[DFT-r2SCAN] ScPt2Ga7 (I4/mmm): shear modulus = 45.2 GPa, Young's modulus = 119 GPa, Poisson ratio = 0.32, density = 8.88 g/cm³, hydrostatic bulk modulus = 108 GPa, universal anisotropy index = 0.34
[DFT-r2SCAN] ZrMnFeSi2 (I-4m2): log moment slope with log volume = 1.70, hydrostatic bulk modulus = 136 GPa
[DFT-r2SCAN] Zr3Zn4 (I4/mmm): states at the Fermi level per eV per atom of its element (Zr 4d) = 1.00, states at the Fermi level per eV per atom of its element (Zn 3d) = 0.009
[DFT-r2SCAN] In3GaN4 (Cm): density = 6.74 g/cm³, energy above competing phases = 47 meV/atom, cohesive energy = 3.84 eV/atom
[DFT-HSE06] Fr2LiAmI6 (Fm-3m): theoretical band gap = 1.58 eV
[PET-OMat-S (machine-learned potential)] Mn8Sn (I4/mmm), +1% uniaxial strain along [001]: volume = 11.9 Å³/atom
[r²SCAN+U+rVV10] BaMnIn2I6 (R3): formation energy = -0.99 eV/atom
[DFT-HSE06] amorphous Ta2O5, interstitial Ti, mean over sites (remark: this method missed its lab check; a learned potential made the glass; only 1 of 6 sites gave a value): vertical level above valence band (charge +2 to +1) = 4.69 eV, vertical level below conduction band (charge +2 to +1) = 0.36 eV
[DFT-r2SCAN] NbPt2Be (P4/mmm): mean interband ε2 from 800 to 2500 nm = 31
[DFT-r2SCAN] 2H-carborundum, uniaxial strain ∥ [11-20]: +0.5%: mean transverse strain = -0.064 %
[DFT-r2SCAN] Ta6V2Pt (Immm): density = 15.32 g/cm³, mean distance to the nearest neighbour = 2.752 Å, lattice constant a = 3.302 Å, lattice constant b = 9.467 Å, lattice constant c = 9.587 Å, mean distance from the Pt site to its 14 nearest neighbours = 2.983 Å
[r²SCAN+rVV10] film of As2Te3 (001) [C2/m] on Si (100) [Fd-3m]: work of separation = 1.37 J/m², shortest distance across = 2.38 Å, interface dipole = 0.0399 eV